First-principles data

Formula & Symmetry & Functional & Result \\
\hline
triclinic ordered BeSe$_{0.75}$S$_{1.25}$ & No. 1 & r2SCAN & heat of formation -0.48 eV/atom \\
monoclinic ordered TlI$_{1.5}$Br$_{0.5}$ & No. 12 & r²SCAN, of the electrons alone, at long wavelengths & birefringence Δn 0.926; refractive index n 2.565 \\